Simulation summary

crystal, space group, system, theory, remark, result
F4̄3m InSb(110)/I4̄2d ZnGeP₂(110) heterojunction, -, -, r2SCAN+rVV10 with HSE06 band edges, -, band offset VBM(InSb) − VBM(ZnGeP₂) 0.46 eV; band offset CBM(InSb) − CBM(ZnGeP₂) -1.32 eV
Cd₃MgSe₂S₂, R3m, 2/2 superlattice, BLYP, doubtful: it includes the strain energy of another functional's geometry, heat of formation -0.92 eV per atom
SrTeO₄ (strontium tellurate), P2/c, -, LDA, doubtful: it includes the strain energy of another functional's geometry, heat of formation -2.11 eV per atom
Sr₂IrSn₈, P4/mmm, -, r2SCAN, -, C11 98.7 GPa; C12 41.6 GPa; C13 37.4 GPa; C33 91.7 GPa; C44 30.4 GPa; C66 38.9 GPa
HfNBr on GaS, -, -, r2SCAN+rVV10, -, interlayer adhesion energy 13.39 meV Å⁻²; interlayer separation 3.551 Å; interfacial dipole -0.032 eV
ZrNi on β-Ga2O3(001), -, -, r2SCAN, -, specific interfacial energy -3.04 J m-2
Sr₆Ta₂O₁₁, P1, -, r2SCAN, -, electron Fröhlich coupling constant 2.66; electron polaron binding energy E_p 166 meV; polaron mass for electrons 1.2 m_e; average energy of the polar longitudinal-optic modes 60 meV
Pb(111) on a LiNbO₃(112̄0) substrate, -, -, r2SCAN+rVV10 with HSE06 band edges, -, electron injection barrier 0.75 eV
LaMoO₅, P2₁/c, -, HSE06, -, electronic contribution to the dielectric constant 3.35; real part of the refractive index 1.83; Δn 0.054; below-gap reflectance 0.086; α_e 12.0 Å³ per formula unit
Sr3RuS6, R-3c, -, r2SCAN, -, cell length a 11.62 Å; unit-cell edge length c 11.58 Å; mass per unit volume 4.094 g/cm³; mean nearest-neighbour distance 2.550 Å
Ba₂RhIrN₂, Pmmm, -, r2SCAN, -, interband part of Im ε(ω) at a photon energy of 0.5 eV 15; interband part of Im ε(ω) at a photon energy of 0.75 eV 8.0; interband part of Im ε(ω) at a photon energy of 1 eV 6.5; interband part of Im ε(ω) at a photon energy of 1.25 eV 7.4; interband part of Im ε(ω) at a photon energy of 1.5 eV 8.0; interband part of Im ε(ω) at a photon energy of 2 eV 4.2
LaVAs₃, Pbcm, -, r2SCAN, -, magnetic moment per atom 0.00 μB per atom
DyMgB4, Cmmm, (001) surface, r2SCAN, -, workfunction 3.53 eV
Co₃Ga₂Ge₂, Immm, -, r2SCAN, "metallic, and in good metals electrons carry most of the heat", "K/G 2.02; speed of sound (longitudinal) 5.48 km s⁻¹; transverse sound velocity 2.99 km s⁻¹; Debye-averaged speed of sound 3.34 km s⁻¹; Debye temperature T_D 423 K; κ_L,min 1.2 W m-1 K-1"
Pt₂SnBi₂, P2₁/m, -, r2SCAN+rVV10, -, ρλ product along the least favorable axis 32.6 ×10⁻¹⁶ Ω m²
Y2Al, Pnma, -, r2SCAN, -, optical reflectivity R at 450 nm 48 %; optical reflectivity R at 550 nm 54 %; optical reflectivity R at 633 nm 53 %; optical reflectivity R at 650 nm 53 %
TaNb₂Te₄Se₂, P3m1, -, r2SCAN+rVV10, -, magnetic moment per atom 0.00 μB per atom
SrGa₂As₂, P2/m, -, r2SCAN+SOC, "The undoped crystal's own electrons and holes change the coefficient by 10 μV/K or more up to 10¹⁹ per cm³ at 900 K, and the second set's often at heavier doping and lower temperature too. Those values hang on the gap, and on giving electrons and holes the same relaxation time. r2SCAN usually makes a gap too narrow. HSE06 gives these bands a gap of 0.83 eV", intrinsic Seebeck coefficient at 300 K -422 μV/K; intrinsic Seebeck coefficient at 600 K -222 μV/K; intrinsic Seebeck coefficient at 900 K -141 μV/K
Hf₃Zr₃In₂, Pmmm, "(100) surface, Hf₂In₂ termination above HfZr₃", r2SCAN, -, workfunction 3.87 eV
Ba3Sr2Ca3, Pmmn, -, r2SCAN, -, magnetic polarization J 0.001 T; spin polarization ratio at the Fermi level 38 %
AcCrO4F, C2/m, -, r2SCAN, -, r2SCAN band gap without spin-orbit coupling 2.94 eV
CsIF₆ (cesium hexafluoroiodate(V)), R3̄, -, AM05, doubtful: it includes the strain energy of another functional's geometry, heat of formation -1.92 eV per atom
Mg₄Pt₂GaGe, -, "thin (112̄0)-oriented layer, approximately 11 Å thick, indexed in the ordered unit cell, with Hg on the outermost Mg sites", r2SCAN, doubtful, density of states N(E) averaged over approximately E_F ± 0.2 eV 0.297 states/eV per atom
C₅H₁₁Cl₂O₃V, P1̄, -, r2SCAN+rVV10, -, average Bader volume per V atom 7.3 Å3; average Bader volume per H atom 6.2 Å3; average Bader volume per C atom 8.2 Å3; average Bader volume per O atom 13.8 Å3; average Bader volume per Cl atom 28.5 Å3